Calculated properties

compound & space group & system & functional & remark & result \\
\hline
F$_8$Li$_2$NbSr & I$\bar{4}$ & - & r²SCAN shifted to the HSE06 gap & - & refractive index at long wavelengths 1.52; electronic permittivity 2.31; refractive index at 589 nm 1.53; birefringence at long wavelengths 0.018; birefringence at 589 nm 0.019; Abbe number 75 \\
AlN & - & interstitial bromine (Br$_{i}$) diffusion, +1 charge state & RPA+ on r²SCAN's orbitals & In r2SCAN another form that isn't compact lies up to 0.2 eV below the one that the barrier counts from; this method missed its lab check & migration barrier (in all three dimensions) 1.65 eV \\
CsSn & P$\bar{4}$3n & - & r2SCAN meta-GGA & - & rms displacement along one axis at 298 K (Cs) 0.203 Å; rms displacement along one axis at 298 K (Sn) 0.178 Å \\
Ba2CaO3 & Fddd & (010) surface & r2SCAN meta-GGA & - & surface ionization energy 3.42 eV \\